DFT-r2SCAN gives the (1 3 0) face of orthorhombic YSc2O4 in Cmcm an E_vac − EF of 2.64 eV.
DFT-r2SCAN predicts that the (1 0 0) face of tetragonal Nb3Ga2 in P4/mbm (top layer half a plane of Nb, then Ga) has an E_vac − EF of 3.96 eV.